First-principles data

Within PET-OMat, anharmonic (SCPH), static frequency at 300 K, on a structure that the potential relaxed and DFT didn't, tetragonal Cu2CaS2 (I4_1/amd) (temperature: 300) is found to have a static-limit frequency of the softest q = 0 optical phonon at room temperature from SCPH with a machine-learned force field of 18 cm^-1.